## Mg5CdO6 [C2/m]
r2SCAN results
unit cell volume: 240.0 Å³
number of formula units Z: 2
volume per atom: 10.00 Å³

## CdInTeSe [P4/mmm]
CHGNet 0.3.0 (machine-learned potential) results
unit cell volume (4 atoms): 112.4 Å³